HSE run on Cs3Rb2I5 [C2/m] finished: cell volume = 1128 Å³, number of formula units Z = 2
r²SCAN run on ScInBr₆ [Fm3̄m] finished: cell volume = 1205 Å³, number of atoms in the cell = 32